Calculated properties

Zn3(BO3)2 in P-1 by DFT (r2SCAN) -> average QTAIM charge of Zn 1.37 e, average QTAIM charge of B 2.42 e, average QTAIM charge of O -1.49 e
BaDyFe<sub>4</sub>O<sub>7</sub> in P1, triclinic by r2SCAN+U -> average QTAIM charge of Ba 1.58 e, average QTAIM charge of Dy 2.21 e, average QTAIM charge of Fe 1.45 e, average QTAIM charge of O -1.37 e
Bi3Te2Se in P-3m1 by r2SCAN+rVV10 -> average QTAIM charge of Bi 0.60 e, average QTAIM charge of Te -0.57 e, average QTAIM charge of Se -0.65 e
BaCa<sub>5</sub> in Cmmm, orthorhombic by DFT (r2SCAN) -> average QTAIM charge of Ba 0.61 e, average QTAIM charge of Ca -0.12 e
BaCaCdP<sub>2</sub> in Cmc2<sub>1</sub>, orthorhombic by r2SCAN+rVV10 -> average QTAIM charge of Ba 1.34 e, average QTAIM charge of Ca 1.41 e, average QTAIM charge of Cd 0.34 e, average QTAIM charge of P -1.55 e
Y<sub>5</sub>O<sub>4</sub>(TeO<sub>3</sub>)<sub>2</sub>Cl<sub>3</sub> in C2/m, monoclinic by DFT (r2SCAN) -> average QTAIM charge of Y 2.26 e, average QTAIM charge of Te 2.38 e, average QTAIM charge of Cl -0.78 e, average QTAIM charge of O -1.37 e
Zr<sub>2</sub>Fe<sub>2</sub>Ni<sub>5</sub> in C2/m, monoclinic by DFT (r2SCAN) -> average QTAIM charge of Zr 1.60 e, average QTAIM charge of Fe -0.10 e, average QTAIM charge of Ni -0.60 e
HfV(PO<sub>4</sub>)<sub>3</sub> in R3c, rhombohedral by DFT (r2SCAN) -> average QTAIM charge of Hf 2.87 e, average QTAIM charge of V 2.48 e, average QTAIM charge of P 3.92 e, average QTAIM charge of O -1.43 e
KLiCdO<sub>2</sub> in C2/m, monoclinic by DFT (r2SCAN) -> average QTAIM charge of K 0.81 e, average QTAIM charge of Li 0.88 e, average QTAIM charge of Cd 1.05 e, average QTAIM charge of O -1.37 e
LaHfTaO<sub>6</sub> in P-31c, trigonal by DFT (r2SCAN) -> average QTAIM charge of La 2.30 e, average QTAIM charge of Hf 2.69 e, average QTAIM charge of Ta 3.01 e, average QTAIM charge of O -1.33 e
SrNiHfS3 in P21/m by DFT (r2SCAN) -> average QTAIM charge of Sr 1.51 e, average QTAIM charge of Ni 0.20 e, average QTAIM charge of Hf 2.07 e, average QTAIM charge of S -1.26 e
Cs<sub>4</sub>Pb<sub>9</sub> in P2<sub>1</sub>/c, monoclinic by DFT (r2SCAN) -> average QTAIM charge of Cs 0.72 e, average QTAIM charge of Pb -0.32 e
MnAu<sub>3</sub>Ga in Cmcm, orthorhombic by DFT (r2SCAN) -> average QTAIM charge of Mn 1.03 e, average QTAIM charge of Au -0.56 e, average QTAIM charge of Ga 0.65 e
K<sub>2</sub>SrCu<sub>2</sub>Cl<sub>6</sub> in C2/m, monoclinic by r2SCAN+rVV10 -> average QTAIM charge of K 0.88 e, average QTAIM charge of Sr 1.61 e, average QTAIM charge of Cu 0.60 e, average QTAIM charge of Cl -0.76 e
Sr<sub>5</sub>Mg<sub>24</sub> in I-43m, cubic by DFT (r2SCAN) -> average QTAIM charge of Sr 1.15 e, average QTAIM charge of Mg -0.17 e
SrMg2Ni9 in R-3m by DFT (r2SCAN) -> average QTAIM charge of Sr 1.25 e, average QTAIM charge of Mg 1.59 e, average QTAIM charge of Ni -0.49 e
Co(SO<sub>4</sub>)F in P-1, triclinic by r2SCAN+U -> average QTAIM charge of Co 1.94 e, average QTAIM charge of S 4.11 e, average QTAIM charge of O -1.34 e, average QTAIM charge of F -0.69 e
La<sub>2</sub>Au<sub>3</sub>Al in Fmmm, orthorhombic by DFT (r2SCAN) -> average QTAIM charge of La 1.59 e, average QTAIM charge of Au -1.42 e, average QTAIM charge of Al 1.09 e
LiPdH in P4/mmm, tetragonal by DFT (r2SCAN) -> average QTAIM charge of Li 0.86 e, average QTAIM charge of Pd -0.62 e, average QTAIM charge of H -0.24 e
WO<sub>3</sub> (tungstic oxide) in P6<sub>3</sub>cm, hexagonal by DFT (r2SCAN) -> average QTAIM charge of W 3.18 e, average QTAIM charge of O -1.06 e
Ba<sub>9</sub>Ta<sub>2</sub>(N<sub>3</sub>)N<sub>9</sub> in P-1, triclinic by DFT (r2SCAN) -> average QTAIM charge of Ba 1.37 e, average QTAIM charge of Ta 2.28 e, average QTAIM charge of N -1.40 e
NbVSi in Pnma by DFT (r2SCAN) -> average QTAIM charge of Nb 0.85 e, average QTAIM charge of V 0.65 e, average QTAIM charge of Si -1.49 e
Mg<sub>3</sub>Se<sub>2</sub>S in Cc, monoclinic by r2SCAN+rVV10 -> average QTAIM charge of Mg 1.66 e, average QTAIM charge of Se -1.65 e, average QTAIM charge of S -1.69 e
Y<sub>2</sub>CuGe<sub>3</sub> in Fmmm, orthorhombic by DFT (r2SCAN) -> average QTAIM charge of Y 1.65 e, average QTAIM charge of Cu -0.55 e, average QTAIM charge of Ge -0.92 e
C<sub>10</sub>H<sub>12</sub>As<sub>2</sub>Cl<sub>4</sub>O<sub>2</sub>S<sub>2</sub> in P2<sub>1</sub>/c, monoclinic by r2SCAN+rVV10 -> average QTAIM charge of C 0.17 e, average QTAIM charge of H 0.07 e, average QTAIM charge of As 1.21 e, average QTAIM charge of O -1.16 e, average QTAIM charge of S -0.32 e, average QTAIM charge of Cl -0.49 e
Ta<sub>3</sub>S<sub>4</sub> in C2/m, monoclinic by DFT (r2SCAN) -> average QTAIM charge of Ta 1.52 e, average QTAIM charge of S -1.14 e
Ba2AuTe3 in Cmcm by r2SCAN+rVV10 -> average QTAIM charge of Ba 1.41 e, average QTAIM charge of Au -0.42 e, average QTAIM charge of Te -0.80 e
CaYRh<sub>2</sub>Zn in Imm2, orthorhombic by DFT (r2SCAN) -> average QTAIM charge of Ca 1.31 e, average QTAIM charge of Y 1.63 e, average QTAIM charge of Rh -1.41 e, average QTAIM charge of Zn -0.12 e
Sc3AuGa3 in Imm2 by DFT (r2SCAN) -> average QTAIM charge of Sc 1.47 e, average QTAIM charge of Au -1.50 e, average QTAIM charge of Ga -0.97 e
CeCrS<sub>3</sub> in Pnma, orthorhombic by DFT (r2SCAN) -> average QTAIM charge of Ce 1.88 e, average QTAIM charge of Cr 1.40 e, average QTAIM charge of S -1.09 e
Ca<sub>6</sub>Te<sub>5</sub> in C2/m, monoclinic by r2SCAN+rVV10 -> average QTAIM charge of Ca 1.41 e, average QTAIM charge of Te -1.52 e
AgZn<sub>3</sub>Ga<sub>3</sub> in P6<sub>3</sub>/m, hexagonal by DFT (r2SCAN) -> average QTAIM charge of Ag -0.38 e, average QTAIM charge of Zn 0.12 e, average QTAIM charge of Ga 0.01 e